When Ti3In in Pm-3n is calculated with r2SCAN, the volume of the conventional unit cell (8 atoms) is 144.6 Å³ and the volume per atom is 18.07 Å³.

When C16H19BrO2S in P-1 is calculated with r²SCAN+rVV10, the cell volume (Z = 2) is 734.0 Å³.

We ran HISS on Co2FeAl in Fm-3m and found that its volume of the unit cell is 193.5 Å³ and its number of formula units Z is 4.

When NbMoN2 in P-6m2 is calculated with PBEsol, the volume of the unit cell is 40.55 Å³, the number of formula units Z is 1 and the volume per atom is 10.14 Å³.

We ran MACE-MPA-0 (machine-learned potential) on ZrTiNbN3 in Imm2 and found that its unit cell volume is 131.9 Å³, its number of formula units Z is 2 and its volume per atom is 10.99 Å³.

When Al2Sn2TeSe in P2/m is calculated with r²SCAN+rVV10, the unit cell volume is 364.2 Å³ and the number of formula units Z is 2.

When Hf2Mn2AlC3 in P63/mmc is calculated with r2SCAN, the cell volume is 194.6 Å³, the number of atoms in the cell is 16 and the volume per atom is 12.16 Å³.

We ran PBEsol on GaAs and found that its conventional cell volume (Z = 4) is 181.2 Å³.

When CaZrN2 in R-3m is calculated with LDA, the cell volume V (hexagonal axes) is 152.2 Å³, the number of formula units Z is 3 and the volume per atom is 12.68 Å³.

When ordered Hf0.5Zr0.5O2 in Cmmm is calculated with LDA, the cell volume V (12 atoms) is 147.5 Å³ and the volume per atom is 12.29 Å³.

When Sc2Zn3 in Cmcm is calculated with r2SCAN, the unit cell volume (Z = 4) is 358.6 Å³.

We ran r²SCAN+rVV10 on AgGa3Te5 in P2_13 and found that its volume of the conventional unit cell is 1111 Å³ and its number of atoms in the cell is 36.